| formula | space group | case | functional | result |
|---|---|---|---|---|
| triclinic C15H13Br3N2O3 | P-1, No. 2 | - | r2SCAN+rVV10 | energy above the ground-state hull 317 meV per atom; energy of cohesion 4.83 eV per atom; mass per unit volume 2.08 g/cc |
| tetragonal ZrTiNi2Cu2Al2 | P-4m2, No. 115 | - | DFT (r2SCAN) | Vzz at the Zr nucleus -1.49 ×10²¹ V/m²; asymmetry parameter η of the Zr EFG tensor 0.00; Zr quadrupolar coupling constant CQ (absolute value) 6.35 MHz; highest-frequency Zr NQR line 1.90 MHz; Vzz at the Ti nucleus 1.10 ×10²¹ V/m²; asymmetry parameter η of the Ti EFG tensor 0.00 |
| orthorhombic PbSnIBr3 | Cmcm, No. 63 | - | r2SCAN+rVV10 shifted to the HSE06 gap | refractive index n (λ → ∞) 2.29; electronic dielectric constant 5.26; refractive index at 589 nm 2.46; Δn(λ → ∞) 0.069; birefringence value (Δn) at λ = 589 nm 0.085; direct absorption edge (α = 1 μm⁻¹) 2.68 eV |
| cubic Pb2AlBiO6 (lead aluminum bismuth oxide) | Fm-3m, No. 225 | in the Ba2AlBiO6 lattice | DFT (r2SCAN) | theoretical lowest direct band-gap energy E_dir 0.180 eV |